According to r2SCAN+rVV10 and r2SCAN, MgZnTe2 (R3m) has an elastic constant (C11) of 71.4 GPa, an elastic constant (C12) of 31.3 GPa, an elastic constant (C13) of 28.1 GPa, an elastic constant (C33) of 80.4 GPa, an elastic constant (C44) of 14.2 GPa and an elastic constant (C14) of -5.7 GPa.
At the PET-OMat-S (machine-learned potential) level, titanium aluminum nitride (Ti<sub>2</sub>AlN) (P6<sub>3</sub>/mmc) (+1.6% [0001] uniaxial strain) shows an energy relative to the unstrained cell of 2.617 meV/atom and a uniaxial stress, positive in tension of 3.828 GPa.
According to DFT-r2SCAN, sodium magnesium copper fluoride (Na<sub>2</sub>MgCuF<sub>6</sub>) (R3) has a volume of 11.7 Å³ per atom.
According to DFT-r2SCAN, Mn<sub>2</sub>Na<sub>2</sub>GeS<sub>6</sub> (C2/m) has a calculated band gap of 1.00 eV.
According to r2SCAN+rVV10, Ag<sub>3</sub>SbTe<sub>3</sub> (R-3) has a mean phonon frequency (Ag) of 76 cm-1, a mean phonon frequency (Sb) of 84 cm-1 and a mean phonon frequency (Te) of 94 cm-1.
According to r2SCAN+rVV10, LiNa<sub>3</sub>TeO<sub>5</sub> (P-1) has a magnetic moment of 0.00 μB per atom.
According to rVV10, molybdenum bromide (MoBr<sub>3</sub>) (Pmmn) has a calculated band gap of 1.28 eV.
According to DFT-r2SCAN, intermetallic Y<sub>2</sub>VCo<sub>16</sub> (R3m) has a resistivity times mean free path along worst axis of 20.0 ×10⁻¹⁶ Ω m² and a spin polarisation of current of 70 %.
At the DFT-r2SCAN level, intermetallic BaNiAl<sub>6</sub> (P4/mmm) shows a mean Bader charge (Ba) of 1.05 e, a mean Bader charge (Ni) of -2.72 e and a mean Bader charge (Al) of 0.28 e.
At the r2SCAN+rVV10 shifted to the HSE06 gap level, NpCCl (C2/m) shows a calculated onset above band gap of 0.07 eV, an onset of direct absorption at 10 per μm of 0.69 eV, a direct absorption at 589 nm of 46 per μm and an efficiency of an ideal solar cell 0.5 μm thick by direct absorption of 11.9 %.
According to DFT-r2SCAN, intermetallic Sr<sub>2</sub>PtCuIn<sub>4</sub> (Amm2) has a permittivity at 633 nm (ε1) of -2.6 and a permittivity at 633 nm (ε2) of 17.
According to DFT-HSE06, strontium yttrium silver selenide (SrYAgSe<sub>3</sub>) (Cmcm) (+0.5% (100) biaxial strain) has a calculated band gap of 2.24 eV.
At the r2SCAN+rVV10 level, Bi2MgSe4 (R-3m) shows a mean on site force constant (Bi) of 98 N/m, a mean on site force constant (Mg) of 54 N/m and a mean on site force constant (Se) of 79 N/m.
According to DFT-r2SCAN, a (112)-oriented surface of hafnium copper germanide (HfCuGe<sub>2</sub>) (P4/nmm) (outermost layer Ge, subsurface Hf<sub>2</sub>Cu<sub>2</sub>Ge<sub>2</sub>) has a work function of 4.56 eV.
According to r2SCAN shifted to the HSE06 gap, barium hafnium nitride (Ba<sub>4</sub>HfN<sub>4</sub>) (P-1) has a calculated onset above band gap of 0.25 eV, an onset of direct absorption at 10 per μm of 2.79 eV, a direct absorption at 589 nm of 1.0 per μm and an efficiency of an ideal solar cell 0.5 μm thick by direct absorption of 21.1 %.
According to r2SCAN+U, NiTe<sub>6</sub>O<sub>13</sub> (R-3) has a Neel temperature of 8.0 K, a mean field temperature of 13 K, a Curie Weiss temperature of -13 K, a magnon bandwidth of 3.3 meV, a fastest magnon speed of 2.1 km/s and a slowest magnon speed of 1.0 km/s.
At the r2SCAN+rVV10 level, Pt(111)/BiCuS<sub>2</sub>(001) shows a shortest distance across of 2.31 Å and an interface dipole of 0.789 eV.
According to DFT (LDA), a neutral Sb vacancy (site 2 of 4) in GaIn<sub>4</sub>AsSb<sub>4</sub> (R3m) (periodic cell with 30 atoms) has a density of states within about 0.4 eV of the Fermi level of 0.148 states/eV per atom.
At the r2SCAN+rVV10 level, Fd-3m MgAl2O4(100) on P-4m2 InGaP2(001) [zincblende (100)], fit 3 shows a shortest distance across of 1.90 Å.
At the DFT-HSE06 level, CaRbPS<sub>4</sub> (P2<sub>1</sub>/m) shows a calculated band gap of 3.77 eV.
According to PET-MAD-S 1.6 (machine-learned potential), Na<sub>3</sub>HF<sub>2</sub> (P-3m1) (remark: without LO-TO splitting) has a highest zone-center phonon of 869 cm⁻¹.
At the PET-OMat-S (machine-learned potential) level, intermetallic BaNi<sub>3</sub>Zn<sub>2</sub> (P6/mmm) shows a bulk modulus of 85 GPa.
According to DFT-r2SCAN, PtGeSe (Pca21) has a Frohlich binding (hole) of 4 meV and a Frohlich binding (electron) of 3 meV.
According to r2SCAN+rVV10 shifted to the HSE06 gap, C15H12N6O3Zn (P-1) has an onset of direct absorption at 1 per μm of 3.80 eV, a calculated onset above band gap of 0.04 eV, an onset of direct absorption at 10 per μm of 4.23 eV, a direct absorption at 589 nm of 0.00 per μm and an efficiency of an ideal solar cell 0.5 μm thick by direct absorption of 0.2 %.